With r2SCAN, we obtain for LaCuSi in P-6m2 a reflectance at a wavelength of 450 nm of 43 %, a reflectance at a wavelength of 550 nm of 42 %, a reflectance at a wavelength of 633 nm of 44 % and a reflectance at a wavelength of 650 nm of 44 %.

With r2SCAN+rVV10 with HSE06 band edges, we obtain for the Tm_Hg defect in HgSe3Zn2 in Cc (Δμ at the growth limit of lowest defect ΔH_f) a ΔE_f(q = +1) with the Fermi energy at the VBM of 0.42 eV and a ΔE_f(q = 0) with the Fermi energy at the VBM of 1.85 eV.

Calculations on CGa2S in I-42d (biaxial ε_∥ = -2.4%, (100) plane) with PBEsol yield a lowest Γ-point phonon frequency excluding acoustic modes (imaginary reported as negative) of 111.1 cm^-1, a mean high-frequency relative permittivity of 7.937 and a polarization-averaged long-wavelength refractive index of 2.817.

With r2SCAN, we obtain for TiTa2Rh5 in Pbam a V_zz(Ti) of 2.56 ×10²¹ V/m², an asymmetry parameter of the electric field gradient at Ti of 0.58, a magnitude of e²qQ/h at the Ti site of 15.3 MHz, a maximum titanium nuclear quadrupole resonance (NQR) frequency of 3.16 MHz, a V_zz(Ta) of -3.28 ×10²¹ V/m² and an asymmetry parameter of the electric field gradient at Ta of 0.14.

With HSE06, we obtain for Lu3MgO in Pm-3m a N(E) within ~0.2 eV of E_F of 0.434 states/eV per atom, a Voigt–Reuss–Hill shear modulus of 53.76 GPa, a Young's modulus (Voigt–Reuss–Hill average) of 130.4 GPa, an elastic stiffness coefficient c11 of 133.5 GPa, an elastic stiffness coefficient c12 of 46.60 GPa and an elastic stiffness coefficient c44 of 61.99 GPa.

Calculations on CuSe4Te in P2/c with r2SCAN+rVV10 yield an elastic modulus c44 of 18.9 GPa, an elastic modulus c55 of 18.9 GPa, an elastic modulus c66 of 13.3 GPa, an elastic modulus c15 of 5.7 GPa, an elastic modulus c25 of 1.8 GPa and an elastic modulus c35 of 5.1 GPa.

Calculations on AgSr3Zn3 in C2/m with r2SCAN yield an average Bader charge of Sr of 1.26 e, an average Bader charge of Ag of -0.96 e and an average Bader charge of Zn of -0.94 e.

Calculations on cubic indium phosphide in F-43m with r2SCAN+rVV10 yield a vibrational contribution to the free energy at 50 K of 38 meV atom⁻¹, a vibrational contribution to the free energy at 100 K of 34 meV atom⁻¹, a vibrational contribution to the free energy at 200 K of 16 meV atom⁻¹, a vibrational contribution to the free energy at 298 K of -13 meV atom⁻¹, a vibrational contribution to the free energy at 600 K of -140 meV atom⁻¹ and a vibrational contribution to the free energy at 1000 K of -368 meV atom⁻¹.

With r2SCAN+rVV10, we obtain for Cs2I5PaSe in I4mm a m_h* (ab plane) of 2.5 mₑ and an effective mass of holes in the c direction of 0.88 mₑ.

With r2SCAN, we obtain for La4PtAg3 in Pmm2 a reflectance trough wavelength of 400 nm and a reflectance at the dip of 37 %.

With r2SCAN, we obtain for Ba2O6SnY in Fm-3m a magnitude of the O spin magnetic moment with spin-orbit coupling of 0.17 μB and a net spin moment with SOC of 1.00 μB per formula unit.

Calculations on N6Ti5Zn in C2/m with PBEsol+DMFT at 600 K with a fixed double counting, paramagnetic yield an energy gap from paramagnetic DMFT of 0.0 eV, a m*/m_band (DMFT) of 1.18, a Sommerfeld coefficient γ per formula unit from DMFT of 12.8 mJ/(mol K²), a max. local √⟨m_z²⟩ (DMFT) of 1.43 μB and a maximum single-axis long-lived local moment of the paramagnetic phase from DMFT of 0.09 μB.

Calculations on Ta18.2Bi5.9Ti5Hf2.2O68.7 glass with r2SCAN with HSE06's shift (remark: a learned potential made the glass) yield a computed E_Tauc of 4.20 eV and a n(633 nm) of 2.242.

With r2SCAN, we obtain for EuO6SnTe in P312 a V_zz(Te) of 2.93 ×10²¹ V/m², an asymmetry parameter of the electric field gradient at Te of 0.00, a V_zz(O) of 10.1 ×10²¹ V/m², an asymmetry parameter of the electric field gradient at O of 0.77, a magnitude of e²qQ/h at the O site of 6.22 MHz and a maximum oxygen nuclear quadrupole resonance (NQR) frequency of 1.71 MHz.

Calculations on the Zr_Lu defect in Lu2O5Zr in Cmcm with r2SCAN with HSE06 band edges (remark: further charges may be stable) yield an emission linewidth at 300 K for hole capture by the 0 charge state of 0.70 eV.

With r2SCAN and r2SCAN+rVV10, we obtain for TiP2Se6 in R3 a static dielectric constant of 12.4.

With r2SCAN, we obtain for AsScSe in Pnma an elastic modulus c44 of 53.7 GPa, an elastic modulus c55 of 47.5 GPa and an elastic modulus c66 of 76.8 GPa.

Calculations on Co4Ge3Ti in I4/mmm with r2SCAN yield a total magnetic moment per atom of 0.48 Bohr magnetons per atom.

Calculations on CdF6Th in Fm-3m with r2SCAN shifted to the HSE06 gap yield an E_onset (direct absorption, α = 10/μm) of 9.14 eV, a linear absorption coefficient (direct transitions, 589 nm) of 0.00 per μm and a photovoltaic efficiency limit of a 0.5 μm film from direct optical transitions of 0.0 %.

With r2SCAN with HSE06 band edges, we obtain for interstitial Sn in SrSnO3 in Cmcm (remark: further charges may be stable) a 0–0 transition energy for hole capture starting from charge state +3 of 2.28 eV and a lattice reorganization energy λ (h⁺ capture, initial q = +3) of 1.90 eV.

With r2SCAN, we obtain for Pd7S4 in P2_12_12 a ρλ along the worst axis of 37.0 ×10⁻¹⁶ Ω m².

With HSE06, we obtain for the V_O–La_Zr pair in HZO (HfZrO4) in Pc (compositionally ordered alloy) a metastable trap level E_t − E_v (2−/−) of 5.24 eV, a metastable trap depth E_c − E_t (2−/−) of 0.34 eV, a metastable trap level E_t − E_v (3−/2−) of 5.16 eV and a metastable trap depth E_c − E_t (3−/2−) of 0.42 eV.

Calculations on P on Si's site in Cu2BeSiS4 in I-42m with HSE06 yield a trap level E_t − E_v (3−/2−) of 2.67 eV and a trap depth E_c − E_t (3−/2−) of 0.05 eV.

Calculations on a MgCl2(0001)/SnO2(100) stack with r2SCAN+rVV10 yield a work of interfacial separation of 0.227 J/m2, a shortest interatomic distance across the interface of 3.13 Å and an interface dipole Δ of -0.307 eV.

With r2SCAN, we obtain for EuHCl in P4/nmm (at 600 K) a frequency at 50% cumulative lattice thermal conductivity for 100 nm grains of 64 cm^-1 and a frequency at 90% cumulative lattice thermal conductivity for 100 nm grains of 115 cm^-1.

With r2SCAN+rVV10, we obtain for a Gd3GaO6(110)/CaMg2Sb2(10-11) stack a work of interfacial separation of 1.09 J/m2, a shortest interatomic distance across the interface of 1.95 Å and an interface dipole Δ of -1.26 eV.

Calculations on CrPd3Te8 in C2/m with r2SCAN+rVV10 yield a layer height h from lowest to highest nucleus of 3.04 Å, a repeat distance per layer in the bulk of 5.34 Å and a d_min (interlayer, atom to atom) of 3.35 Å.

With r2SCAN, we obtain for black dioptase (CuSiO3) in R-3 a total magnetic moment per atom of 0.00 Bohr magnetons per atom.

With r2SCAN, we obtain for InLa in P4/mmm an average Bader charge of La of 1.15 e and an average Bader charge of In of -1.15 e.

Calculations on Ba2CdGe2O7 in P-42_1m with r2SCAN shifted to the HSE06 gap yield an index of refraction at 589 nm for light polarized perpendicular to the c-axis of 1.76 and a refractive index at 589 nm for light polarized along c of 1.79.

Calculations on CCr6Ga2GeN2 in Cmcm with r2SCAN yield a volume per atom of 11.7 Å³/atom.

Calculations on Si22.3Mg11.1B4.1Ca3.7O45.3N13.5 glass with r2SCAN+rVV10 (remark: a learned potential made the glass) yield a longitudinal elastic wave speed of 6.84 km/s and a transverse sound velocity v_t of 3.81 km/s.